DFT results

At the DFT-PBE level, BaMgO2 in R-3m shows a conventional cell volume (hexagonal axes, 12 atoms) of 181.4 Å³.